Computed values

Calculations on the (100) surface of monoclinic NdPaC2 [P2/m] with r²SCAN yield a work function of 2.50 eV.

With r²SCAN, we obtain for the (001) surface of Sc5Ag4In [P4/mmm] (ending in In over Sc) a work function of 3.95 eV.

Calculations on the (001) surface of tetragonal LaY4In5 [P4/mmm] (La termination above In) with r²SCAN yield a work function of 3.20 eV.

Calculations on the (110) surface of tetragonal Ca7Ni4Sn13 [P4/m] (Sn termination above Ni) with r²SCAN yield a work function of 4.36 eV.

With r²SCAN, we obtain for the (110) surface of Ti3P [P42/n] (ending in 2 Ti over TiP) a work function of 3.24 eV.

Calculations on the (100) surface of cubic NiSi64 [P-43m] (NiSi8 termination above 8 Si) with r²SCAN yield a work function of 4.76 eV.

With HISS, we obtain for the (100) surface of tetragonal Y2InSn2 [P4/mbm] (11.6 Å film) a work function of 3.38 eV.

With r²SCAN, we obtain for the (101) surface of tetragonal YPd2GeSi [I4mm] (Y termination above Pd) a work function of 2.59 eV.